DFT results

HfZrTiNi3PdAs4 (Pm) was studied in r2SCAN, where its field gradient Vzz (Hf) equals -10.3 ×10²¹ V/m², its field gradient's asymmetry (Hf) equals 0.15, its quadrupole coupling size (Hf) equals 841 MHz, its highest NQR line (Hf) equals 180 MHz, its field gradient Vzz (Zr) equals -6.43 ×10²¹ V/m² and its field gradient's asymmetry (Zr) equals 0.75. Mg3RhCu2 (No. 164) was studied in r2SCAN, where its states at the Fermi level equals 0.36 per eV per atom. Within HSE06, P on Ge's site next to Sb on Si's site in zinc-blende SiGe (F-43m) (an ordered alloy) is found to have a binding energy (positive if they attract) (Fermi level at the conduction band's bottom) of 0.48 eV and a binding energy (positive if they attract) (between neutral defects) of 0.48 eV. Within OFR2, SnPbSi6C4Ge4 (No. 38) is found to have a density of states within about 0.4 eV of the Fermi level of 0.243 states/eV per atom.